First-principles data

According to DFT-r2SCAN, NiPd4Zn (P4/mmm) has an abs(C_Q) for Zn of 4.27 MHz and a highest-frequency Zn NQR line of 1.28 MHz.

At the r2SCAN+rVV10 level, LiICl6 (C2/m) shows an abs(C_Q) for I of 33.0 MHz and a highest-frequency I NQR line of 9.54 MHz.

At the DFT-r2SCAN level, CaPd3PtB (P6/mmm) shows an abs(C_Q) for B of 0.548 MHz and a highest-frequency B NQR line of 0.274 MHz.

At the r2SCAN+rVV10 level, K2ZrSe2S (C2/c) shows an abs(C_Q) for S of 3.54 MHz and a highest-frequency S NQR line of 1.97 MHz.

According to DFT-r2SCAN, KGeIO6 (P312) has an abs(C_Q) for Ge of 7.31 MHz, a highest-frequency Ge NQR line of 1.22 MHz, a zz component of the I electric-field-gradient tensor in its principal axis system of 2.72 ×10²¹ V/m², a quadrupole asymmetry parameter for iodine of 0.00, an abs(C_Q) for I of 45.3 MHz and a highest-frequency I NQR line of 13.6 MHz.

According to r2SCAN+U, SrCmVO4 (Aem2) has an abs(C_Q) for V of 6.94 MHz and a highest-frequency V NQR line of 1.40 MHz.

At the DFT-r2SCAN level, BaPdZnIn (R3m) shows an abs(C_Q) for Pd of 160 MHz, a highest-frequency Pd NQR line of 47.9 MHz, a zz component of the Zn electric-field-gradient tensor in its principal axis system of 10.0 ×10²¹ V/m², a quadrupole asymmetry parameter for zinc of 0.00, an abs(C_Q) for Zn of 29.6 MHz and a highest-frequency Zn NQR line of 8.88 MHz.

According to r2SCAN+rVV10, RbAcMgSe3 (P21/m) has an abs(C_Q) for Mg of 4.76 MHz, a highest-frequency Mg NQR line of 1.28 MHz, a zz component of the Ac electric-field-gradient tensor in its principal axis system of 18.4 ×10²¹ V/m² and a quadrupole asymmetry parameter for actinium of 0.18.